First-principles data

rhombohedral CsHo₂Te₃ (R3m, No. 160)
functional: PBEsol, from the Fermi surface
direction-averaged plasma frequency: 2.77 eV

shandite-type Ni3Sn2S2 (R-3m)
functional: r²SCAN, from the Fermi surface
direction-averaged plasma frequency: 3.26 eV